## Ba5Zn2 (C2/c, monoclinic)
r²SCAN results
electron population outside the atomic regions per formula unit: 0.17

## Ta2WFe (P4/mmm, tetragonal)
r²SCAN results
unscreened Drude plasma energy: 5.41 eV
lowest plasmon excitation energy: 22.19 eV
solar absorptance at zero transmittance: 40 %
daylight transmission at 10 nm thickness: 16 %
width of the hyperbolic region: 0.00 eV
mean interband ε″ (800–2500 nm): 36

## Mg4Rh2SnGe (P-6m2, hexagonal)
r²SCAN results
electronic density of states at the Fermi level N(E_F): 0.29 per eV per atom

## Fe7Pt (Im-3m, cubic)
r²SCAN results
formation energy: -0.12 eV per atom